First-principles data

Formula; Space group; Case; Theory; Remark; Plasma energy of the conductivity under 0.5 eV by DMFT [eV]
CrMoO3; R-3; double counting: following, bands: r2scan, kelvin: 600, wavelength: 633; r2SCAN+DMFT at 600 K with no U on the anions, paramagnetic, from the conductivity under 0.5 eV; as a metal, which may be false; 1.55